{"formula": "α-BiBr", "sg": "C2/m", "xc": "r2SCAN+rVV10", "enthalpy of formation [eV atom⁻¹]": -0.5}
{"formula": "trigonal AgCuNiF6", "sg": "#163", "xc": "r2SCAN+U", "cv at 298 K [J/(g K)]": 0.563}
{"formula": "Cu7Ag", "sg": "P4/mmm", "xc": "r2SCAN meta-GGA", "enthalpy of formation [eV atom⁻¹]": 0.1}
{"formula": "monoclinic PdTeSe2", "sg": "#13", "xc": "HSE06 hybrid DFT", "calculated energy band gap [eV]": 0.0}